Experiments find that LaNi4Cu (polycrystal, Haucke compound) has a Sommerfeld coefficient of 31.8 mJ/(mol K²).
Experiments find that CeIrGe3 (I4mm, BaNiSn3 type) has a Sommerfeld coefficient of 80 mJ/(mol K²).
Experiment gives CePtSi (I41md, LaPtSi type) a Sommerfeld coefficient of 801 mJ/(mol K²).
Experiment gives Ta0.20W0.80 (Im-3m, A2 (bcc)) a Sommerfeld coefficient of 0.88 mJ/(mol K²).
Experiments find that YAl2Si2 (polycrystal, CaAl2Si2 type, sample contains up to 5% Al impurity) has a Sommerfeld coefficient of 5.9 mJ/(mol K²).
Experiments find that USn3 has a Sommerfeld coefficient of 168.8 mJ/(mol K²).
Experiments find that PrOs4Sb12 (skutterudite, approximate) has a Sommerfeld coefficient of 600 mJ/(mol K²).
Experiment gives La1.7Sr0.3CuO4 (normal metallic state) a Sommerfeld coefficient of 9.1 mJ/(mol K²).